tin(II) oxide (space group Pca21, no. 29) was studied in r2SCAN+rVV10, where its Psp equals 69.7 μC/cm2, its upper bound on the polarization switching barrier equals 31.1 meV atom⁻¹, its upper limit on the depth of the polar energy well equals -20.2 meV atom⁻¹, its upper bound on the ideal switching field equals 9.0 MV/cm and its energy of the nonpolar reference structure relative to the polar phase equals 31.1 meV atom⁻¹.